Computed values

[DFT-r2SCAN] Ba3MgSn2O9 (No. 164): computed band gap = 0.0 eV
[DFT-r2SCAN] Nb6RuIr5 (No. 12): states at the Fermi level per eV per atom of its element (Nb 4d) = 0.94, states at the Fermi level per eV per atom of its element (Ru 4d) = 0.76, states at the Fermi level per eV per atom of its element (Ir 5d) = 0.44